Calculated properties

At the r²SCAN level, CaPt2As (space group #122) shows a theoretical electronic band gap of 0.00 eV.

At the PET-MAD-S 1.6 (machine-learned potential) level, LaAu5 (space group #216) shows a lowest optical-branch frequency at the BZ center (negative for an imaginary mode) of 42.04 cm^-1.

At the r²SCAN level, LaAl2Ge2 (space group #164) shows a free-carrier plasma frequency of 4.43 eV, a Fermi-surface rms average of vF of 6.99 ×10⁵ m/s, a product of electrical resistivity ρ and carrier mean free path λ of 18.4 ×10⁻¹⁶ Ω m², a minimum plasma energy ħω_p of 1.92 eV, a ħω_p (max) of 5.25 eV and a figure of merit ρλ along the optimal transport axis of 13.4 ×10⁻¹⁶ Ω m².

At the r2SCAN+rVV10 level, Tl2PbHfSe4 (space group #15) shows a band gap pressure coefficient of -63.0 meV/GPa, a theoretical dE_g/d ln V of 2.76 eV, a theoretical dE_g^dir/d ln V of 2.47 eV and a B of 43.8 GPa.

At the rev-vdW-DF2 level, LuAlCl6 (space group #5) shows a ΔHf of -2.04 eV per atom.

At the r2SCAN+U level, a (01-12) slab of CoSnF6 (space group #148) (outermost layer a half-occupied layer of F, subsurface 2 F and CoSn) shows a Co magnetic moment (topmost sites, within atomic spheres) of 2.61 μB.

At the HSE level, Li2IrTeSe5 (space group #2) shows a ΔHf of -0.58 eV per atom.

According to LDA, a (110) slab of ZnSnBi2 (space group #122) (slab thickness = 6.9 Å) has a vacuum work function of 4.61 eV.

According to r²SCAN, BiIn2SbO8 (space group #65) has an energy above the ground-state hull of 31 meV atom⁻¹, an atomisation energy per atom of 4.20 eV per atom, a density ρ of 7.43 g/cm3 and a formation energy E_f calculated with spin–orbit coupling (SOC) of -1.456 eV per atom.

At the r²SCAN level, Y2Al2Ge3 (space group #12) shows a 44 component of the elastic stiffness tensor in Voigt notation of 37.5 GPa, a 55 component of the elastic stiffness tensor in Voigt notation of 44.5 GPa, a 66 component of the elastic stiffness tensor in Voigt notation of 38.9 GPa, a 15 component of the elastic stiffness tensor in Voigt notation of -16.0 GPa, a 25 component of the elastic stiffness tensor in Voigt notation of 0.9 GPa and a 35 component of the elastic stiffness tensor in Voigt notation of 6.7 GPa.

According to PET-OMAD-S (machine-learned potential), Au4Ga3Bi3 (space group P3m1) has an arithmetic mean of the Voigt and Reuss shear moduli of 9.04 GPa, a Hill Young's modulus EH of 26.10 GPa, a C11 of 98.57 GPa, a C12 of 69.99 GPa, a C13 of 64.53 GPa and a C33 of 94.85 GPa.

At the r2SCAN with spin–orbit coupling level, B2 CdO (remark: The undoped crystal's own electrons and holes change the coefficient by 10 μV/K or more up to 10²¹ per cm³ at 300 K, up to 10²¹ at 600 K and up to 10²¹ at 900 K, and the second set's often at heavier doping and lower temperature too. Those values hang on the overlap, and on giving electrons and holes the same relaxation time. r2SCAN can close a real gap. HSE06 gives these bands no gap) shows an undoped Seebeck coefficient at room temperature in the density-of-states scattering model of -110 μV/K, an undoped Seebeck coefficient at 600 K in the density-of-states scattering model of -53 μV/K and an undoped Seebeck coefficient at 900 K in the density-of-states scattering model of -36 μV/K.

At the OFR2 level, BaSrPtBr (space group #11) (remark: doubtful: it includes the strain energy of another functional's geometry) shows a ΔHf of -1.39 eV per atom.

According to r²SCAN, Nb6VSn (space group #65) has a ΔHf of -0.07 eV per atom.

According to r²SCAN, Li2CdSiS4 (space group Pmn21) has an energy above the ground-state hull of 0.0 meV atom⁻¹, an atomisation energy per atom of 3.73 eV per atom and a density ρ of 2.84 g/cm3. Measurements on it find a density of 2.88 g/cm³ (orthorhombic, X-ray density).

According to r2SCAN+D3(BJ)-ATM, Sr4HfTi3O11 (space group #6) (remark: doubtful: it includes the strain energy of another functional's geometry) has a ΔHf of -3.39 eV per atom.

At the r2SCAN+rVV10 level, the (110) surface of Ag2FeSnSe4 (space group Pmn21) (ending in Sn over Se, from the bulk band edges) shows a surface electron affinity χ of 5.16 eV.

According to GGA-PBEsol, In2Te (space group #164) has a ΔHf of -0.18 eV per atom. Experiment gives In2Te (phase not stated) a formation enthalpy of -19 kcal/mol (298 K).

According to HSE, Hf2ZrTiO8 (space group C2/m) has an electron effective mass of 1.05 mₑ.

At the r²SCAN level, Zr2ZnGa9 (space group #123) shows a theoretical electronic band gap of 0.00 eV.

At the r²SCAN level, CuAl3As2Se2 (space group #115) shows a volume per atom of 22.2 Å³/atom.

At the r2SCAN+rVV10 level, a film of tetragonal Rb2HgO2(001) on cubic ruthenium monosilicide (100) shows an interfacial work of separation of 0.48 J m-2, a d_min (film–substrate) of 1.97 Å and an interfacial dipole of -2.63 eV.

At the LAK level, L21 Fe2MnSi shows a magnetic moment per atom of 2.29 μ_B/atom. Experiment gives it a saturation moment per atom of 0.6 μB (L2_1, 5 K, bulk, prepared at 900 C).

At the r²SCAN level, ZrCuZn2 (space group #216) shows a reflectance dip wavelength of 490 nm and a reflectance R(λ_dip) of 40 %.